Calculated properties

[PBEsol] cubic Li₉NTe₃ (Pm3̄m): C44 = 31.15 GPa, Poisson's ratio (Voigt–Reuss–Hill average) = 0.198, speed of sound (longitudinal, polycrystalline) = 4.591 km/s, polycrystalline transverse sound velocity = 2.816 km/s, θ_D from elastic constants = 360.9 K
[r2SCAN] hexagonal NdZn₅ (P6/mmm): maximum phonon energy = 31 meV
[r²SCAN + SOC] V3Mo2Au (P4/mmm): MAE density = -2.51 MJ/m³, E_MAE = -0.70 meV per magnetic atom
[r²SCAN with HSE06 band edges] scheelite HfGeO₄, native germanium interstitial (remark: further charges may be stable): luminescence band width at 300 K for capture of a hole by the defect with charge 0 = 0.76 eV
[r2SCAN] LaRu2Ga2 (I4/mmm): magnitude of the Ru quadrupole coupling constant = 102 MHz, highest-frequency Ru NQR line = 30.6 MHz, electric field gradient (EFG) V_zz at gallium nuclei = -2.15 ×10²¹ V/m², asymmetry parameter of the electric field gradient at Ga = 0.00, magnitude of the Ga quadrupole coupling constant = 8.87 MHz, highest-frequency Ga NQR line = 4.44 MHz
[HSE06 + SOC] tetragonal Ba₂Zn₃As₂O₂ (I4/mmm): intrinsic S_aa(600 K) = -335 μV K⁻¹, intrinsic S_aa(900 K) = -239 μV K⁻¹, Seebeck coefficient S_c of the undoped material at 600 K = -672 μV K⁻¹, Seebeck coefficient S_c of the undoped material at 900 K = -584 μV K⁻¹
[HSE06 + SOC] Sr2Hf7O16 (R-3), electrons: 900 K Seebeck coefficient when doped to 1e+18 carriers per cubic centimeter = -791 μV K⁻¹, 900 K Seebeck coefficient when doped to 1e+19 carriers per cubic centimeter = -593 μV K⁻¹, 900 K Seebeck coefficient when doped to 1e+20 carriers per cubic centimeter = -394 μV K⁻¹, 900 K Seebeck coefficient when doped to 1e+21 carriers per cubic centimeter = -198 μV K⁻¹
[r²SCAN+U] monoclinic Bi₂Cu(SeO₃)₄ (P2₁/c): magnetic moment = 0.05 μB per atom